DFT results

| Crystal | Space group | Method | Entropy of lattice vibrations at 50 K [J/(mol K)] | Entropy of lattice vibrations at 100 K [J/(mol K)] | Entropy of lattice vibrations at 200 K [J/(mol K)] | Entropy of lattice vibrations at 298 K [J/(mol K)] | Entropy of lattice vibrations at 600 K [J/(mol K)] | Entropy of lattice vibrations at 1000 K [J/(mol K)] |
|---|---|---|---|---|---|---|---|---|
| Na2CoCl4 | No. 62 | r2SCAN+U | 35.7 | 98.0 | 193.9 | 257.6 | 375.9 | 464.1 |